Computed values

Compound  Space group  Method  Result
MnFeIr2  P4/mmm  DFT (r2SCAN)  avg. Bader charge (Mn) 0.89 e; avg. Bader charge (Fe) 0.75 e; avg. Bader charge (Ir) -0.82 e
Al₅Cu₃Ca₂  Ibam, No. 72  DFT (r2SCAN)  avg. Bader charge (Ca) 1.36 e; avg. Bader charge (Cu) -1.91 e; avg. Bader charge (Al) 0.60 e
CsH₄F₅  I4₁/a, No. 88  DFT (r2SCAN)  avg. Bader charge (Cs) 0.96 e; avg. Bader charge (H) 0.75 e; avg. Bader charge (F) -0.79 e
P₂H₄I₃  C2/c, No. 15  r2SCAN+rVV10  avg. Bader charge (P) 1.18 e; avg. Bader charge (H) -0.49 e; avg. Bader charge (I) -0.13 e
PdIn4  P4/mmm  DFT (r2SCAN)  avg. Bader charge (Pd) -0.89 e; avg. Bader charge (In) 0.22 e
Ga₂Au₂AgCa  P3̄m1, No. 164  DFT (r2SCAN)  avg. Bader charge (Ca) 1.46 e; avg. Bader charge (Ag) 0.02 e; avg. Bader charge (Au) -1.06 e; avg. Bader charge (Ga) 0.32 e
Ti₃Cs₄S₁₄  C2/c, No. 15  r2SCAN+rVV10  avg. Bader charge (Cs) 0.83 e; avg. Bader charge (Ti) 1.79 e; avg. Bader charge (S) -0.62 e
Pt₃YO₆  Cmmm, No. 65  DFT (r2SCAN)  avg. Bader charge (Y) 2.28 e; avg. Bader charge (Pt) 1.25 e; avg. Bader charge (O) -1.01 e
ScAgSeS  R3m, No. 160  DFT (r2SCAN)  avg. Bader charge (Ag) 0.39 e; avg. Bader charge (Sc) 1.84 e; avg. Bader charge (Se) -1.05 e; avg. Bader charge (S) -1.18 e
V2W3Mo2  C2/m  DFT (r2SCAN)  avg. Bader charge (V) 0.75 e; avg. Bader charge (W) -0.40 e; avg. Bader charge (Mo) -0.15 e
Mo₂K₃O₇Br  P6₃/mmc, No. 194  DFT (r2SCAN)  avg. Bader charge (K) 0.88 e; avg. Bader charge (Mo) 2.69 e; avg. Bader charge (O) -1.03 e; avg. Bader charge (Br) -0.81 e
monoclinic cesium tetraiodocadmate  P2₁/m, No. 11  r2SCAN+rVV10  avg. Bader charge (Cs) 0.83 e; avg. Bader charge (Cd) 0.78 e; avg. Bader charge (I) -0.61 e
CoGeTe  Pbca, No. 61  DFT (r2SCAN)  avg. Bader charge (Co) -0.05 e; avg. Bader charge (Ge) 0.22 e; avg. Bader charge (Te) -0.17 e
GaPtRh₂Sc₄  R3̄m, No. 166  DFT (r2SCAN)  avg. Bader charge (Sc) 1.58 e; avg. Bader charge (Rh) -1.65 e; avg. Bader charge (Pt) -1.95 e; avg. Bader charge (Ga) -1.08 e
SnZn₂Sb₂  I4cm, No. 108  r2SCAN+rVV10  avg. Bader charge (Zn) 0.29 e; avg. Bader charge (Sn) 0.37 e; avg. Bader charge (Sb) -0.48 e
Pu₃HgTl₄O₁₂  C2/m, No. 12  r2SCAN+U  avg. Bader charge (Tl) 0.80 e; avg. Bader charge (Hg) 1.08 e; avg. Bader charge (Pu) 2.69 e; avg. Bader charge (O) -1.03 e